## LuTiTaO6 (space group P21/c, no. 14)
Meep, on r2SCAN with the gap of HSE06 results
wire-grid extinction ratio at 193 nm: 44.2 dB
wire-grid transmittance at 193 nm: 17 %

## CaNi(CO3)2 (space group R-3), gap: G0W0, wavelength: 193, period: 100, width: 30, height: 150
Meep, on r2SCAN+U with the gap of VASP's G0W0@r2SCAN results
wire-grid extinction ratio at 193 nm: 4.9 dB
wire-grid transmittance at 193 nm: 71 %

## Sc2SiI2 (space group R-3m, no. 166)
Meep, on r2SCAN with the gap of HSE06 results
wire-grid extinction ratio at 193 nm: 19.1 dB
wire-grid transmittance at 193 nm: 28 %